Simulation summary

[AM05] SrSiSb (space group R3): unit-cell volume (hexagonal axes) = 1055 Å³, number of atoms in the cell = 36
[r2SCAN+U] MoMnF₅ (space group C2/c): unit cell volume (Z = 4) = 406.8 Å³
[DFT-PBEsol] fluorite-type MgF₂: volume of the conventional unit cell (Z = 4) = 120.4 Å³
[DFT-HSE06] MgGeAs2 (space group I-42d): cell volume V = 393.8 Å³, number of formula units Z = 4
[r2SCAN+U] V₂Cs₂ClF₅ (space group Amm2): unit cell volume (Z = 2) = 412.8 Å³
[DFT-PBEsol] Cu₃Pt₂Ni (space group Pmmm): unit-cell volume (6 atoms) = 75.12 Å³
[DFT-r2SCAN] Mo₂TaN₃ (space group P-6m2): volume of the unit cell (6 atoms) = 61.56 Å³
[SevenNet-0 (machine-learned potential)] Sn₈AuPt (space group C222): cell volume = 512.5 Å³, number of atoms in the cell = 20, volume per atom = 25.63 Å³
[DFT-PBEsol] Y3ReO8 (space group Cmcm): unit cell volume = 581.8 Å³, number of formula units Z = 4, volume per atom = 12.12 Å³
[DFT-r2SCAN] InSc₃N₄ (space group Pmmm): unit cell volume = 188.6 Å³, number of atoms in the cell = 16
[AM05] AlPdNb (space group I4mm): conventional cell volume (6 atoms) = 91.30 Å³
[r2SCAN+D3(BJ)-ATM] Nb₈TaTi₂ (space group C2/m): cell volume (22 atoms) = 388.6 Å³
[DFT-r2SCAN] InNiLa (space group P-62m): cell volume = 201.2 Å³, number of atoms in the cell = 9
[DFT-r2SCAN] Fe₆CN₂ (space group C2/m): conventional cell volume = 179.6 Å³, number of formula units Z = 2, volume per atom = 9.980 Å³
[r2SCAN+rVV10] ZrCuSn (space group Pnma): cell volume (Z = 4) = 221.2 Å³
[LAK] CsIO3 (space group R3m): unit cell volume (hexagonal axes) = 312.4 Å³, number of formula units Z = 3
[PET-MAD-S 1.6 (machine-learned potential)] AlTi₂ZrB (space group P4/mmm): conventional cell volume (Z = 1) = 84.00 Å³
[DFT-PBEsol] Bi₄Cu₃La₃ (space group I-43d): cell volume V (Z = 4) = 983.0 Å³
[rVV10] ReW₂S₅Te (space group Cm): volume of the unit cell = 362.1 Å³, number of atoms in the cell = 18
[DFT-r2SCAN] Sn₄PdRh₂Mg₂ (space group P3m1): cell volume (9 atoms) = 186.3 Å³, volume per atom = 20.70 Å³
[optB86b-vdW] AlTa (space group I4₁/amd): cell volume (Z = 4) = 133.5 Å³
[DFT-PBE] BiGaB₂O₆ (space group R-3): unit cell volume (hexagonal axes, 30 atoms) = 328.8 Å³, volume per atom = 10.96 Å³
[r2SCAN+U] Li4Fe3O7 (space group C2): cell volume V (28 atoms) = 303.2 Å³
[PET-OMAD-S (machine-learned potential)] SrSn3Te3Se (space group Amm2): conventional cell volume (Z = 2) = 501.0 Å³, volume per atom = 31.32 Å³